Simulation summary

We ran PBE on NaLiCo2O4 [P2/m] and found that its conventional cell volume is 72.12 Å³ and its number of atoms in the cell is 8.

When Cs3Cd2Br5Cl2 [I4/mmm] is calculated with r²SCAN+rVV10, the volume of the conventional unit cell (Z = 2) is 836.6 Å³ and the volume per atom is 34.86 Å³.

When CeRu4Sb12 [Im-3] is calculated with PBE0, the volume of the conventional unit cell is 795.3 Å³, the number of formula units Z is 2 and the volume per atom is 23.39 Å³.

When Y2Ni2Si [C2/m] is calculated with PBEsol, the volume of the unit cell is 172.9 Å³ and the number of atoms in the cell is 10.